PET-OMat-S (machine-learned potential) run on V6Ni3Pt (Amm2) (remark: doubtful: the cell and its end members may not have kept one structure) finished: energy of mixing from V3Ni2 and V3Pt2 in the I4/mmm structure = -8.845 meV/atom